{"formula": "Ti3Fe2Ga3", "sg": "P-62m", "xc": "DFT (r2SCAN)", "width of hyperbolic range [eV]": 0.00, "mean interband ε2 from 800 to 2500 nm": 41}
{"formula": "orthorhombic In3Au8La3", "sg": "Immm", "xc": "DFT (r2SCAN)", "width of hyperbolic range [eV]": 0.00, "mean interband ε2 from 800 to 2500 nm": 54}
{"formula": "tetragonal AlCu7Ca2", "sg": "P-4m2", "xc": "DFT (r2SCAN)", "width of hyperbolic range [eV]": 0.00, "mean interband ε2 from 800 to 2500 nm": 40}
{"formula": "monoclinic Sc4NCl5", "sg": "C2/m", "xc": "DFT (r2SCAN)", "width of hyperbolic range [eV]": 0.43, "mean interband ε2 from 800 to 2500 nm": 7.1}
{"formula": "hexagonal Al3Cu2Ba", "sg": "P6/mmm", "xc": "DFT (r2SCAN)", "width of hyperbolic range [eV]": 0.00, "mean interband ε2 from 800 to 2500 nm": 32}
{"formula": "rhombohedral Ga7Ag2La3", "sg": "R-3m", "xc": "DFT (r2SCAN)", "width of hyperbolic range [eV]": 0.00, "mean interband ε2 from 800 to 2500 nm": 44}
{"formula": "Ca6As3O2", "sg": "I4/mmm", "xc": "DFT (r2SCAN)", "width of hyperbolic range [eV]": 0.00, "mean interband ε2 from 800 to 2500 nm": 5.4}
{"formula": "monoclinic Pd2BaAs2", "sg": "P2_1/m", "xc": "DFT (r2SCAN)", "width of hyperbolic range [eV]": 0.00, "mean interband ε2 from 800 to 2500 nm": 29}
{"formula": "orthorhombic AlNiCa", "sg": "Pnma", "xc": "DFT (r2SCAN)", "width of hyperbolic range [eV]": 0.00, "mean interband ε2 from 800 to 2500 nm": 38}
{"formula": "hexagonal AlZnY", "sg": "P6_3/mmc", "xc": "DFT (r2SCAN)", "width of hyperbolic range [eV]": 0.00, "mean interband ε2 from 800 to 2500 nm": 20}
{"formula": "Ni8B2As", "sg": "C2/m", "xc": "DFT (r2SCAN)", "width of hyperbolic range [eV]": 0.00, "mean interband ε2 from 800 to 2500 nm": 45}
{"formula": "rhombohedral In2Ag2Ca2Ba", "sg": "R-3m", "xc": "DFT (r2SCAN)", "width of hyperbolic range [eV]": 0.00, "mean interband ε2 from 800 to 2500 nm": 21}
{"formula": "ZrCuAl", "sg": "Imma", "xc": "DFT (r2SCAN)", "width of hyperbolic range [eV]": 0.00, "mean interband ε2 from 800 to 2500 nm": 40}
{"formula": "tetragonal SnZn3Au4Ca2", "sg": "P-4m2", "xc": "DFT (r2SCAN)", "width of hyperbolic range [eV]": 0.00, "mean interband ε2 from 800 to 2500 nm": 51}
{"formula": "rhombohedral IrPdTe6", "sg": "R-3", "xc": "r2SCAN+rVV10", "width of hyperbolic range [eV]": 0.00, "mean interband ε2 from 800 to 2500 nm": 47}
{"formula": "tetragonal Pt2Ti2Mg", "sg": "P4/mbm", "xc": "DFT (r2SCAN)", "width of hyperbolic range [eV]": 0.00, "mean interband ε2 from 800 to 2500 nm": 42}